DFT results

optB86b-vdW predicts that TiBe2C2 in P-3m1 has a volume per atom of 8.1 Å^3/atom.
r2SCAN+rVV10 gives Na7In3Se8 in P-1 an E_above_hull of 1 meV per atom, a cohesive energy (E_coh) of 3.19 eV/atom and a crystallographic density D_x of 4.07 g/cc.
r2SCAN+rVV10 predicts that YAu2InSe5 in P-1 has an E_form of -0.80 eV/atom.
HISS predicts that Co3Zn2B2 in Cmmm (no spin) (remark: doubtful: the average over energy may be far from the value at the Fermi level itself, and can even change the other way) has an electronic density of states near the Fermi level (within about 0.4 eV) of 0.249 states/eV per atom.
r2SCAN predicts that Mn₄ZnGa₃ in Pmmm has a Ga 4p electron count per atom (filled states) of 2.7 and a band center ε_4p − E_F of occupied Ga states of -3.64 eV.
HSE06 predicts that LaNi₂Ga in R3̄m has a computed E_g of 0.00 eV.
r2SCAN predicts that a neutral Se vacancy in Nb2Se in C2/m (site 4i at 0.42 0 0.81, Se-rich) has a formation energy of 3.39 eV.
r2SCAN+U predicts that cubic double perovskite Sr₂CrNbO₆ has an elastic stiffness constant C11 of 351 GPa, an elastic stiffness constant C12 of 94.7 GPa and an elastic stiffness constant C44 of 102 GPa.
r2SCAN predicts that LaCo₃O₆ in Cmcm has a G of 75 GPa and a Young's modulus E of 194 GPa.
r2SCAN predicts that BaSrAuZn in Amm2 has a ρ × λ (worst axis) of 42.4 ×10⁻¹⁶ Ω m².
r2SCAN predicts that Na3AgS2 in Ibam has an E_form of -1.03 eV/atom.
r2SCAN predicts that Gd₃Ag₃GeSi₂ in P6̄2m has an E_form of -0.61 eV/atom.
r2SCAN with HSE06 band edges gives Se on the B site in Ag₂B₂SeS₃ in C2 an ε(+1/0) − E_v of 0.65 eV, an E_c − ε(+1/0) of 2.10 eV, an ε(0/-1) − E_v of 0.81 eV, an E_c − ε(0/-1) of 1.93 eV, an ε(-1/-2) − E_v of 2.00 eV and an E_c − ε(-1/-2) of 0.74 eV.
r2SCAN+DMFT at 600 K with a fixed double counting gives TaFe in R3̄m a magnetic-ion contribution to the states at the poorer edge of the DMFT gap (0 if there is no gap or a wide band sets it) of 0.00 %.
HSE06 predicts that O on As's site next to Si on As's site in zinc-blende GaAs in F-43m (remark: shallow levels aren't counted) has a highest stable q of 0 e.
r2SCAN+rVV10 gives Cs2ZnBr4 in Pnma an elastic stiffness constant C11 of 27.1 GPa, an elastic stiffness constant C12 of 9.7 GPa, an elastic stiffness constant C13 of 9.1 GPa, an elastic stiffness constant C22 of 27.5 GPa, an elastic stiffness constant C23 of 7.7 GPa and an elastic stiffness constant C33 of 24.0 GPa.
r2SCAN gives Sr2RhCu3As4 in P-4m2 a Sr 4d projected DOS at the Fermi level (states/eV per Sr atom) of 0.26, a Rh 4d projected DOS at the Fermi level (states/eV per Rh atom) of 0.92, a Cu 3d projected DOS at the Fermi level (states/eV per Cu atom) of 0.13, an As 4s projected DOS at the Fermi level (states/eV per As atom) of 0.036 and an As 4p projected DOS at the Fermi level (states/eV per As atom) of 0.35.
r2SCAN predicts that the (101) facet of SrMgAsF in P4/nmm (top layer Sr, then MgF, from the bulk band edges) has a surface electron affinity of 1.25 eV.
r2SCAN predicts that the (101) surface of NiPt4 in I4/m (ending in half a plane of Ni over Pt) has an out-of-plane displacement of outer nickel atoms (positive away from the slab centre) of -0.31 Å.
r2SCAN gives EuHgSn in P63mc a mean ε2 over 800–2500 nm (interband only, no Drude term) of 21.
HSE06 predicts that NbFeRuGa in F4̄3m has a maximum magnitude of the atomic-sphere moment μ(Fe) of 2.61 Bohr magnetons and a maximum magnitude of the atomic-sphere moment μ(Nb) of 0.10 Bohr magnetons.
r2SCAN+rVV10 with HSE06 band edges predicts that the InN(112̄0) (P6₃mc)/V₂Se₉(110) (C2/c) interface has a VBO (InN relative to V₂Se₉) of -0.388 eV and a CBO (InN relative to V₂Se₉) of -1.24 eV.
r2SCAN+U gives BaPb₂F₆ in Immm a crystallographic density D_x of 6.79 g/cc and an energy relative to competing phases of 4 meV per atom.
r2SCAN gives NbPd12In3 in P4/mmm a reflectance at a wavelength of 450 nm of 58 %, a reflectance at a wavelength of 550 nm of 66 %, a reflectance at a wavelength of 633 nm of 67 % and a reflectance at a wavelength of 650 nm of 67 %.
r2SCAN gives amorphous In65Ga23Ge12 oxide (remark: a learned potential made the glass) a low-frequency dielectric constant of 14.315.
r2SCAN gives Y₂AuGa in P4/mmm an E_form of -0.79 eV/atom.
r2SCAN gives Ba₆RhPtAg₂ in P2₁/c a minimum Ba–Rh interatomic distance of 3.05 Å, a minimum Ba–Pt interatomic distance of 3.12 Å and a minimum Ba–Ag interatomic distance of 3.42 Å.
r2SCAN gives Ni₄ZnAl₃ in P4/mmm a Ni 3d electron count per atom (filled states) of 9.0, a band center ε_3d − E_F of occupied Ni states of -2.27 eV, a Zn 3d electron count per atom (filled states) of 10, a band center ε_3d − E_F of occupied Zn states of -7.52 eV, an Al 3p electron count per atom (filled states) of 2.5 and a band center ε_3p − E_F of occupied Al states of -4.57 eV.
r2SCAN predicts that Sr₂AuZn₃Sn₄ in P4̄m2 has an Au 5d electron count per atom (filled states) of 9.7, a band center ε_5d − E_F of occupied Au states of -4.87 eV, a Zn 3d electron count per atom (filled states) of 10, a band center ε_3d − E_F of occupied Zn states of -7.70 eV, a Sn 5s electron count per atom (filled states) of 1.7 and a band center ε_5s − E_F of occupied Sn states of -7.43 eV.
r2SCAN predicts that Mg₅Rh₄Pd in P4/mmm has a Rh 4d projected DOS at the Fermi level (states/eV per Rh atom) of 0.56 and a Pd 4d projected DOS at the Fermi level (states/eV per Pd atom) of 0.13.
r2SCAN predicts that BaIn in Cmcm has a mean Bader atomic volume of barium of 31.3 Å³ and a mean Bader atomic volume of indium of 41.7 Å³.
r2SCAN predicts that the (001) facet of LaB₂O₄Cl in P1̄ (top layer Cl, then La) has an out-of-plane displacement of outer chlorine atoms (positive away from the slab centre) of -0.04 Å.